First-principles data

formula & space group & functional & result \\
\hline
MgGeO2 & C2/m, no. 12 & rev-vdW-DF2 & unit cell volume (Z = 4) 195.2 Å³ \\
intermetallic Ti5WRu6 & Immm, no. 71 & r2SCAN & unit cell volume (24 atoms) 347.3 Å³ \\
zirconium titanium selenide ZrTiSe4 & Pmmn, no. 59 & MACE-MPA-0 (machine-learned potential) & unit cell volume 362.7 Å³; number of formula units Z 2 \\
K3MnO3I & P63/m & r2SCAN+rVV10 & unit cell volume 367.4 Å³; number of atoms in the cell 16 \\